Formula, Space group, Theory, Result
Sc3CoCu, "Fmmm, No. 69", r²SCAN, Drude plasma frequency 2.50 eV; r.m.s. Fermi speed 2.65 ×10⁵ m/s; resistivity–mean free path product (ρλ) 22.3 ×10⁻¹⁶ Ω m²; minimum plasma energy ħω_p 2.15 eV; ħω_p (max) 2.74 eV; resistivity–mean free path product along the best axis 19.1 ×10⁻¹⁶ Ω m²
Pt7InAs2, "I4/mmm, No. 139", r²SCAN, Drude plasma frequency 4.83 eV; r.m.s. Fermi speed 7.46 ×10⁵ m/s; resistivity–mean free path product (ρλ) 16.7 ×10⁻¹⁶ Ω m²; minimum plasma energy ħω_p 4.69 eV; ħω_p (max) 5.11 eV; resistivity–mean free path product along the best axis 15.0 ×10⁻¹⁶ Ω m²
La2Au2Al3, "C2/m, No. 12", r²SCAN, Drude plasma frequency 3.49 eV; r.m.s. Fermi speed 4.17 ×10⁵ m/s; resistivity–mean free path product (ρλ) 18.2 ×10⁻¹⁶ Ω m²; minimum plasma energy ħω_p 3.20 eV; ħω_p (max) 3.99 eV; resistivity–mean free path product along the best axis 14.3 ×10⁻¹⁶ Ω m²
TlCu2S2, "I4/mmm, No. 139", r²SCAN, Drude plasma frequency 2.92 eV; r.m.s. Fermi speed 3.55 ×10⁵ m/s; resistivity–mean free path product (ρλ) 21.2 ×10⁻¹⁶ Ω m²; minimum plasma energy ħω_p 1.85 eV; ħω_p (max) 3.33 eV; resistivity–mean free path product along the best axis 16.2 ×10⁻¹⁶ Ω m²
TbGa3, "Pm-3m, No. 221", r²SCAN, Drude plasma frequency 7.01 eV; r.m.s. Fermi speed 9.08 ×10⁵ m/s; resistivity–mean free path product (ρλ) 9.91 ×10⁻¹⁶ Ω m²
Sr2GaBiSb, "Pmmn, No. 59", r2SCAN+rVV10, Drude plasma frequency 3.53 eV; r.m.s. Fermi speed 6.94 ×10⁵ m/s; resistivity–mean free path product (ρλ) 31.2 ×10⁻¹⁶ Ω m²; minimum plasma energy ħω_p 0.91 eV; ħω_p (max) 5.48 eV; resistivity–mean free path product along the best axis 15.2 ×10⁻¹⁶ Ω m²
YUC2, "R-3m, No. 166", r²SCAN, Drude plasma frequency 1.27 eV; r.m.s. Fermi speed 1.65 ×10⁵ m/s; resistivity–mean free path product (ρλ) 68.9 ×10⁻¹⁶ Ω m²; minimum plasma energy ħω_p 1.24 eV; ħω_p (max) 1.32 eV; resistivity–mean free path product along the best axis 65.2 ×10⁻¹⁶ Ω m²
SrY2Pd3, P4/mmm, r²SCAN, Drude plasma frequency 5.20 eV; r.m.s. Fermi speed 6.58 ×10⁵ m/s; resistivity–mean free path product (ρλ) 12.7 ×10⁻¹⁶ Ω m²; minimum plasma energy ħω_p 4.89 eV; ħω_p (max) 5.35 eV; resistivity–mean free path product along the best axis 12.0 ×10⁻¹⁶ Ω m²
CaAg2Ga6, Immm, r²SCAN, Drude plasma frequency 4.79 eV; r.m.s. Fermi speed 6.89 ×10⁵ m/s; resistivity–mean free path product (ρλ) 16.4 ×10⁻¹⁶ Ω m²; minimum plasma energy ħω_p 4.47 eV; ħω_p (max) 5.12 eV; resistivity–mean free path product along the best axis 14.1 ×10⁻¹⁶ Ω m²
BaIn2Sb, "P4mm, No. 99", r2SCAN+rVV10, Drude plasma frequency 2.96 eV; r.m.s. Fermi speed 7.10 ×10⁵ m/s; resistivity–mean free path product (ρλ) 40.8 ×10⁻¹⁶ Ω m²; minimum plasma energy ħω_p 0.88 eV; ħω_p (max) 3.57 eV; resistivity–mean free path product along the best axis 28.3 ×10⁻¹⁶ Ω m²
Mg2In5, "C2/c, No. 15", r²SCAN, Drude plasma frequency 6.86 eV; r.m.s. Fermi speed 10.2 ×10⁵ m/s; resistivity–mean free path product (ρλ) 11.3 ×10⁻¹⁶ Ω m²; minimum plasma energy ħω_p 6.60 eV; ħω_p (max) 7.20 eV; resistivity–mean free path product along the best axis 10.4 ×10⁻¹⁶ Ω m²
MgAu4Ga, "Cmmm, No. 65", r²SCAN, Drude plasma frequency 7.71 eV; r.m.s. Fermi speed 12.1 ×10⁵ m/s; resistivity–mean free path product (ρλ) 10.2 ×10⁻¹⁶ Ω m²; minimum plasma energy ħω_p 7.14 eV; ħω_p (max) 8.19 eV; resistivity–mean free path product along the best axis 8.97 ×10⁻¹⁶ Ω m²
HoCoSi2, "Cmcm, No. 63", r²SCAN, Drude plasma frequency 4.73 eV; r.m.s. Fermi speed 5.62 ×10⁵ m/s; resistivity–mean free path product (ρλ) 12.7 ×10⁻¹⁶ Ω m²; minimum plasma energy ħω_p 2.74 eV; ħω_p (max) 5.85 eV; resistivity–mean free path product along the best axis 8.52 ×10⁻¹⁶ Ω m²
Sc6MgTe2, "P-62m, No. 189", r²SCAN, Drude plasma frequency 2.23 eV; r.m.s. Fermi speed 2.37 ×10⁵ m/s; resistivity–mean free path product (ρλ) 25.0 ×10⁻¹⁶ Ω m²; minimum plasma energy ħω_p 1.48 eV; ħω_p (max) 3.25 eV; resistivity–mean free path product along the best axis 12.4 ×10⁻¹⁶ Ω m²
MgZrRh2, "P4/mmm, No. 123", r²SCAN, Drude plasma frequency 3.12 eV; r.m.s. Fermi speed 4.41 ×10⁵ m/s; resistivity–mean free path product (ρλ) 25.7 ×10⁻¹⁶ Ω m²; minimum plasma energy ħω_p 3.09 eV; ħω_p (max) 3.18 eV; resistivity–mean free path product along the best axis 24.1 ×10⁻¹⁶ Ω m²
SmZnGa, P63/mmc, r²SCAN, Drude plasma frequency 3.52 eV; r.m.s. Fermi speed 4.98 ×10⁵ m/s; resistivity–mean free path product (ρλ) 23.4 ×10⁻¹⁶ Ω m²; minimum plasma energy ħω_p 2.25 eV; ħω_p (max) 4.01 eV; resistivity–mean free path product along the best axis 19.9 ×10⁻¹⁶ Ω m²